Calculated properties

| formula | symmetry | system | method | remark | result |
|---|---|---|---|---|---|
| C12H7BrN2O2S | P-1 | - | r2SCAN+rVV10 | - | energy separation between the two highest valence bands 0.15 eV |
| B2 CoBe | - | (110)-oriented surface | r2SCAN meta-GGA | - | surface energy per unit area 2.66 J/m² |
| NiCo2Se6 | C2/m | - | r2SCAN+rVV10 | elastically unstable | C44 25.3 GPa; C55 12.2 GPa; C66 -7.2 GPa; C15 -2.0 GPa; C25 -19.1 GPa; C35 -17.3 GPa |
| Ba3CoTa2O9 | P-3m1 | - | r2SCAN+U | without LO-TO splitting | highest Γ-point phonon frequency 813 cm-1 |
| GaSCl | R3m | - | r2SCAN+rVV10 | - | B_0 30 GPa |
| cubic ZnSe(110)/tetragonal AlInP2(112) [zincblende (110)] interface, fit 2 | - | - | HSE06 hybrid DFT | not checked against measurements | valence-band edge of the film above that of the substrate -0.33 eV; conduction-band edge of the film above that of the substrate -0.17 eV |
| TiMo(PO4)3 | R3c | - | r2SCAN+U | - | highest spin moment in any atom-centred sphere 0.56 Bohr magnetons; avg. spin splitting (VBM − 1 eV to VBM) 0.000 eV; average spin splitting in the lowest 1 eV of unoccupied states 0.006 eV; stabilization energy of the best altermagnetic state over the best competing magnetic state 0.1 meV per magnetic atom |
| V2Mo6Cr | P-3m1 | - | r2SCAN meta-GGA | - | C11 392 GPa; C12 178 GPa; C13 194 GPa; C33 379 GPa; C44 126 GPa; C14 32.1 GPa |
| BaPu2Cl8 | P-1 | - | r2SCAN+rVV10 | - | formation energy relative to the convex hull 12 meV/atom; cohesive energy 4.47 eV/atom; crystallographic density D_x 5.35 g/cm³; E_form (SOC) -2.624 eV/atom |
| FrK4I5 | Immm | - | r2SCAN+rVV10 | - | formation energy relative to the convex hull 31 meV/atom; crystallographic density D_x 3.61 g/cm³; E_form (SOC) -1.660 eV/atom |
| HfFeCoSn | F-43m | - | r2SCAN meta-GGA | - | PDOS(E_F) of hafnium 5d orbitals per eV per atom of Hf 0.21; PDOS(E_F) of iron 3d orbitals per eV per atom of Fe 0.41; PDOS(E_F) of cobalt 3d orbitals per eV per atom of Co 0.34; PDOS(E_F) of tin 5s orbitals per eV per atom of Sn 0.008; PDOS(E_F) of tin 5p orbitals per eV per atom of Sn 0.12 |
| SrMgAg | I4/mmm | - | HSEsol | - | calculated energy gap 0.00 eV |